Crystal; Symmetry; Method; Result
Sc1 Se8 Ti4; C2; r²SCAN; "hull distance 17 meV per atom; cohesion energy 4.76 eV/atom; density of states at the Fermi energy 0.08 per eV per atom; unrenormalized Sommerfeld coefficient γ_0 2.3 mJ/(mol K²); volumetric mass density 5.00 g/cm3"
Cu3 Ge4 Pt1 Sr2; P-4m2; r²SCAN; "hull distance 45 meV per atom; cohesion energy 4.12 eV/atom; density of states at the Fermi energy 0.44 per eV per atom; unrenormalized Sommerfeld coefficient γ_0 10.4 mJ/(mol K²); volumetric mass density 7.54 g/cm3; energy of formation including the spin-orbit interaction -0.469 eV/atom"
Sc2Au; Pnma; r²SCAN; "hull distance 0.0 meV per atom; cohesion energy 4.54 eV/atom; density of states at the Fermi energy 0.57 per eV per atom; unrenormalized Sommerfeld coefficient γ_0 4.02 mJ/(mol K²); volumetric mass density 7.47 g/cm3; energy of formation including the spin-orbit interaction -0.758 eV/atom"
Cu1 Ru1 Ti6; I4/mmm; PBEsol+DMFT; Sommerfeld constant 20.424 mJ/(mol K²)